Simulation summary

formula; space group; system; functional; result
InCl3; C2/m; calculated at 300 K; r2SCAN+rVV10; "frequency below which heat is carried (50%) 36 cm-1; frequency below which heat is carried (90%) 108 cm-1"
C19H15N3OS; P21; -; r2SCAN+rVV10; calculated band gap 2.62 eV
Ba2GdAlSe5; P-1; -; r2SCAN+rVV10; "energy above hull 0.0 meV/atom; cohesive energy 4.92 eV/atom; density 5.36 g/cm³"
RbIF2; P63/mmc; -; vdW-DF3-opt1; hole mass (harmonic mean over directions) 1.346 m_e
Mo2V2S3Se5; Pm; -; rev-vdW-DF2; density of states within about 0.4 eV of the Fermi level 0.551 states/eV per atom
ScCl3; Pmmn; -; HSE06+BSE; "binding energy of the lowest direct exciton 1.342 eV; energy of the lowest bright exciton 3.359 eV; onset of strong absorption (10 per μm) 3.252 eV; reflectance at 589 nm 11.44 %; refractive index at 589 nm 2.022"
Co3Pt5; P4/mmm; -; DFT-PBEsol; "electron phonon coupling lambda (carriers by spin, minority) 0.51; transport electron phonon coupling (carriers by spin, minority) 0.57"
Pt6SnBi; P4/mmm; -; DFT-r2SCAN; "electrons per atom (filled shells, Pt 5d) 9.1; band centre from the Fermi level (filled shells, Pt 5d) -3.55 eV; electrons per atom (filled shells, Sn 5s) 1.4; band centre from the Fermi level (filled shells, Sn 5s) -8.77 eV; electrons per atom (filled shells, Sn 5p) 2.4; band centre from the Fermi level (filled shells, Sn 5p) -5.79 eV"